Computed values

At the PBEsol level, ScRhAg2 (space group I4/mmm) shows a volume of the unit cell (Z = 2) of 129.8 Å³ and a volume per atom of 16.22 Å³.

At the r2SCAN+rVV10 level, C8H8N2S (space group P-1) shows a volume of the unit cell (Z = 2) of 373.5 Å³.